Computed values

| formula | space group | case | measured | method | result |
|---|---|---|---|---|---|
| NpCs₂Br₆ | Fm3̄m, cubic | - | - | r2SCAN+rVV10 | heat capacity at 50 K and constant volume 145.8 J/(mol K); heat capacity at 100 K and constant volume 193.5 J/(mol K); heat capacity at 200 K and constant volume 215.1 J/(mol K); heat capacity at 298 K and constant volume 220.5 J/(mol K); heat capacity at 600 K and constant volume 223.2 J/(mol K); heat capacity at 1000 K and constant volume 224.1 J/(mol K) |
| rock-salt PbSe | Fm-3m | element: Pb | standard entropy 102.5 J/(mol K) (clausthalite, 298.15 K) | r2SCAN+rVV10, harmonic | upper-to-lower edge frequency ratio of the lowest phonon band gap (r2SCAN, 1 if no gap) 1; zero-point energy E_ZP from r2SCAN phonons 15.3 meV per atom; r²SCAN-calculated S_vib at 298 K 101.6 J/(mol K); Pb phonon band center from r2SCAN 58 cm-1; r²SCAN average force constant of lead 47 N/m; RMS displacement of Pb along one axis at 0 K (r2SCAN) 0.0404 Å |